{"compound": "B4 Hf1 Ir3", "space_group": "P63/m", "method": "DFT (r2SCAN)", "rigidity modulus [GPa]": 112, "Young's modulus E [GPa]": 295, "Poisson's ratio": 0.32, "mass density [g/cm^3]": 15.2, "K [GPa]": 277, "universal anisotropy index (5G_V/GR + KV/KR − 6)": 0.24}
{"compound": "B1 Ba1 Bi1 O4", "space_group": "C2/m", "method": "DFT (r2SCAN)", "rigidity modulus [GPa]": 26.3, "Young's modulus E [GPa]": 67.6, "Poisson's ratio": 0.29, "mass density [g/cm^3]": 6.38, "K [GPa]": 48.4, "universal anisotropy index (5G_V/GR + KV/KR − 6)": 1.6}
{"compound": "N1 O3 Ti4", "space_group": "Pm-3m", "method": "DFT (r2SCAN)", "rigidity modulus [GPa]": 111, "Young's modulus E [GPa]": 287}
{"compound": "Br7 Tb6", "space_group": "C2/m", "method": "r2SCAN+rVV10", "rigidity modulus [GPa]": 19.1, "Young's modulus E [GPa]": 47.7, "Poisson's ratio": 0.25, "mass density [g/cm^3]": 6.55, "K [GPa]": 31.0, "universal anisotropy index (5G_V/GR + KV/KR − 6)": 0.24}
{"compound": "In1 Ni3 Se2 Sn1", "space_group": "R-3m", "method": "DFT (r2SCAN)", "rigidity modulus [GPa]": 37.8, "Young's modulus E [GPa]": 98.3, "Poisson's ratio": 0.30, "mass density [g/cm^3]": 7.88, "K [GPa]": 81.1, "universal anisotropy index (5G_V/GR + KV/KR − 6)": 0.67}
{"compound": "KRuP", "space_group": "P4/nmm", "method": "DFT (r2SCAN)", "rigidity modulus [GPa]": 14, "Young's modulus E [GPa]": 33}
{"compound": "Ti3InB4", "space_group": "P-6m2", "method": "DFT (r2SCAN)", "rigidity modulus [GPa]": 158, "Young's modulus E [GPa]": 369}
{"compound": "Ag2 Mg1 Se4 Ti1", "space_group": "I-4", "method": "r2SCAN+rVV10", "rigidity modulus [GPa]": 9.5, "Young's modulus E [GPa]": 27.0, "Poisson's ratio": 0.42, "mass density [g/cm^3]": 4.89, "K [GPa]": 54.4, "universal anisotropy index (5G_V/GR + KV/KR − 6)": 0.29}